LiFe6Ge6 [P6/mmm] was studied in PBE, where its net magnetic moment μ equals 0.00 μB/atom. V3Co3Ni17P6 [R3m] was studied in r2SCAN, where its volume per atom equals 11.2 Å3/atom. Within MACE-MPA-0 (machine-learned potential), LaIn3 [Pm-3m] is found to have a wavenumber of the lowest-lying optical phonon at the Brillouin zone centre (negative if imaginary) of 66.76 1/cm. Within HSE06+D3(BJ), BeZnSeTe [P3m1] is found to have a computed lowest direct band-gap energy E_dir of 2.417 eV. S3O3F8 [P1] was studied in r2SCAN+D4, where its mass per unit volume equals 2.50 g cm⁻³ and its decomposition energy ΔE_d (compound minus competing phases) equals 104 meV/atom. B4Sb3P [P-43m] was studied in PET-OMAD-S (machine-learned potential), where its longitudinal acoustic velocity (polycrystalline average) equals 6.091 km s⁻¹, its aggregate shear-wave velocity V_S equals 3.561 km s⁻¹ and its Debye temperature derived from elastic moduli equals 466.6 K. Within r2SCAN, Tl2CdF4 [Pbam] is found to have a mass per unit volume of 7.58 g cm⁻³, a decomposition energy ΔE_d (compound minus competing phases) of 18 meV/atom and a cohesive energy of 3.36 eV atom⁻¹. seligmannite PbCuAsS3 was studied in r2SCAN+rVV10, where its maximum eigenvalue of the hole effective-mass tensor equals 2.83 m0, its separation ΔE between the top valence band and the next lower band at the hole band edge equals 0.22 eV, its smallest splitting between the lowest and next conduction bands near the conduction band minimum equals 0.14 eV, its minimum splitting between the top two valence bands near the VBM equals 0.14 eV, its magnitude of the exchange splitting of the conduction band edge equals 0.00 eV and its splitting between the spin-up and spin-down valence band maxima equals 0.00 eV. Within DD-RSH-CAM with spin-orbit coupling, TlInCl2 [P-1] is found to have a computed electronic band gap of 1.98 eV. Within PET-MAD, anharmonic (SCPH), static frequency at 300 K, on a structure that the potential relaxed and DFT didn't, Pb2La2O7 [Fd-3m] (temperature: 300) is found to have a static frequency of the lowest-lying zone-centre optic mode at 300 K by SCPH with a machine-learning interatomic potential of 73 1/cm. Within r2SCAN+rVV10, KAu2Sb [P4/nmm] is found to have a mass per unit volume of 8.20 g cm⁻³ and a cohesive energy of 3.15 eV atom⁻¹. Within PBE, AgCl [Fm-3m] (at the lattice parameters of AgBr) is found to have a mean nearest-neighbour distance of 2.919 angstrom and an average distance from the Cl site to its 6 nearest neighbors of 2.919 angstrom. Within r2SCAN+rVV10, SbClF8 [P-1] is found to have a formation energy from the elements of -1.81 eV atom⁻¹. Within r2SCAN, Lu3NiCu2Al3 [P-62m] is found to have a computed electronic band gap of 0.00 eV. Within r2SCAN, Sc3HgC [Pm-3m] is found to have a largest local moment of 0.08 μB, a volume magnetization μ_0M of 0.08 T, a Fermi-level spin polarization magnitude of 58 % and an energy of the lowest non-ferromagnetic order relative to the ferromagnetic state of 5 meV per magnetic atom. Within PBEsol, a neutral Si-on-Ge antisite (SiGe) (next to 4 Si) in ordered Ge1.5Si1.5C [R3m] (calculated in a cell of 32 atoms) is found to have a N(E) within ~0.4 eV of E_F of 0.182 states/eV per atom. Within PBE, L12 TiIr3 [Pm-3m] is found to have a mass per unit volume of 17.83 g cm⁻³, a decomposition energy ΔE_d (compound minus competing phases) of -182 meV/atom, a cohesive energy of 7.54 eV atom⁻¹ and a N(E_F) of 0.73 per eV per atom. SbAsSe3 [R3m] was studied in r2SCAN+rVV10, where its volume per atom equals 25.1 Å3/atom. Within r2SCAN, Na2ZrSnS4 [C2/c] is found to have a mass per unit volume of 3.62 g cm⁻³, a decomposition energy ΔE_d (compound minus competing phases) of 27 meV/atom and a cohesive energy of 4.25 eV atom⁻¹. Experiment gives Ba2TiO4 (P21/c) a density of 5.3 g/cm³ (pycnometric). Within r2SCANh, monoclinic Ba2TiO4 is found to have a computed smallest valence-to-conduction band separation at the same k-point of 5.75 eV, a computed E_g^SOC of 5.62 eV, a mass per unit volume of 5.18 g cm⁻³ and a decomposition energy ΔE_d (compound minus competing phases) of -21 meV/atom. Y2NiZnSi2 [Pmm2] was studied in r2SCAN, where its mass per unit volume equals 5.23 g cm⁻³, its decomposition energy ΔE_d (compound minus competing phases) equals 2 meV/atom, its cohesive energy equals 4.73 eV atom⁻¹ and its N(E_F) equals 0.52 per eV per atom. Within r2SCAN+rVV10, K3Ba3AsP2 [Imm2] is found to have a low-frequency dielectric constant of 9.6. ordered TiSe0.5Te1.5 [P-3m1] was studied in PBE (remark: doubtful: it includes the strain energy of another functional's geometry), where its formation energy from the elements equals -0.70 eV atom⁻¹. As measured, MnO (Fm-3m) has a band gap of 3.6 eV (298 K). rock-salt MnO [Fm-3m] (start: r²SCAN) was studied in G0W0 from r2SCAN, where its QP gap E_g from r2SCAN-based G0W0 equals 2.76 eV, its minimum spin-conserving direct band gap (r2SCAN+G0W0) equals 3.25 eV, its energy separation between spin-up and spin-down conduction band edges from one-shot GW on r2SCAN equals 0.00 eV and its valence band edge spin splitting (G0W0 on r2SCAN) equals 0.00 eV. NbOI3 [C2] was studied in r2SCAN+rVV10, an upper bound, where its potential well depth ΔE of the polar state equals 3.3 meV/atom and its energy barrier for polarization reversal equals 3.3 meV/atom. Within MS2, a neutral O vacancy (VO) (next to 1 Hf and 2 Ti) in HfTi2GeO8 [C222] (36-atom supercell, referenced to the pure elements) (remark: doubtful: it includes the strain energy of another functional's geometry) is found to have a ΔE_f of 5.83 eV. Within HSE06, NaAuO2 [C2/m] is found to have a computed electronic band gap of 2.99 eV. Within r2SCAN, LiWN2 [P6_3/mmc] (without spin polarization) is found to have a mass per unit volume of 9.46 g cm⁻³, a cohesive energy of 5.47 eV atom⁻¹ and a N(E_F) of 0.67 per eV per atom. Within PBEsol, WMoSi [F-43m] is found to have a mass per unit volume of 9.847 g cm⁻³, a mean nearest-neighbour distance of 2.564 angstrom, an a-axis lattice constant of 5.922 angstrom and an average distance from the Mo site to its 8 nearest neighbors of 2.564 angstrom. Within SevenNet-0 (machine-learned potential), BaAlGeH [P3m1] (+1.6% strain along [0001], no Poisson relaxation) is found to have a strain energy of 0.768 meV/atom and a uniaxial stress (tension positive) of 0.698 GPa. NaCl3 [P2_12_12_1] was studied in r2SCAN, where its formation energy from the elements equals -1.04 eV atom⁻¹. Mg2In5Bi [P4/mmm] was studied in PBE, where its bulk modulus K equals 37 GPa.